Simulation summary

[r²SCAN+U+rVV10] Ag4 Cl6 F1 Mn1 in F-43m, cubic: ΔEf = -0.83 eV per atom
[r²SCAN+U] calcium tungsten fluoride CaWF6 in R-3, rhombohedral: ΔEf = -3.29 eV per atom
[OFR2] Ba4SbTe2Br in I4/mmm: ΔEf = -1.85 eV per atom
[r2SCAN meta-GGA] Cd1 Pb2 S2 Se2 Sn1 in Pm, monoclinic: ΔEf = -0.59 eV per atom